First-principles data

Within r²SCAN+rVV10 with HSE06 band edges, hexagonal BN(0001) on a cubic ScN(100) substrate is found to have a valence band step from ScN to BN of -3.03 eV and a conduction band step from ScN to BN of 1.57 eV.
Within r²SCAN+rVV10 with HSE06 band edges, tetragonal KrF2(112) on an orthorhombic LaInO3(100) substrate is found to have a valence band step from LaInO3 to KrF2 of -1.55 eV and a conduction band step from LaInO3 to KrF2 of -1.26 eV.
Within r²SCAN+rVV10 with dielectric-dependent hybrid r²SCAN band edges, tetragonal AlInAs2(112) [zincblende (110)] on a tetragonal AgInSe2(110) substrate, lattice match 2 (remark: not checked against measurements) is found to have a valence band step from AgInSe2 to AlInAs2 of 0.34 eV and a conduction band step from AgInSe2 to AlInAs2 of 0.88 eV.
Within r²SCAN+rVV10 with HSE06 band edges, cubic InP(110) on a tetragonal CuGaTe2(110) substrate is found to have a valence band step from CuGaTe2 to InP of -0.68 eV.